Computed values

Ca2CrO4Cl in Pbcm / r²SCAN+U / crystal density 3.17 g/cm^3 / decomposition energy (negative if stable) -23 meV atom⁻¹
SnHgLi2 in F-43m / r2SCAN / crystal density 7.16 g/cm^3 / decomposition energy (negative if stable) 3 meV atom⁻¹ / atomisation energy per atom 2.07 eV/atom / density of states at the Fermi energy 0.07 per eV per atom
InGaN2 in I-42d, on the lattice of ScInN2 / r2SCAN / mh* (harmonic average over directions) 0.114 m0
PdCl2 in R-3 / PBE / crystal density 3.26 g/cm^3 / decomposition energy (negative if stable) -541 meV atom⁻¹ / atomisation energy per atom 2.73 eV/atom [experimental value: PdCl2 (phase not stated): density 4 g/cm³ (291 K), cohesive energy 2.83 eV per atom (heats of formation)]